Li2La2Si3 [Cmcm] by r2SCAN -> permittivity at 633 nm (ε1) 9.2, permittivity at 633 nm (ε2) 18
BaMnRuAs2 [#119] by r2SCAN + SOC -> orbital moments (spins along c, As) 0.002 μB
Ba2ZrTiO6 [#225], neutral Ba vacancy (VBa), under barium-rich conditions by r2SCAN -> unrelaxed formation energy 10.37 eV, change of net moment 1.9 μB
hexagonal La2O3 [P-3m1] by HSE06 -> calculated smallest direct gap 5.435 eV; vs lab value: La2O3 (C-form, Ia-3): optical gap = 5.6 eV (film, onset of strong absorption, UV absorption edge)